First-principles data

MACE-MPA-0 (machine-learned potential) run on Co1 Nb4 P1 [No. 124] finished: volume of the unit cell (Z = 2) = 189.5 Å³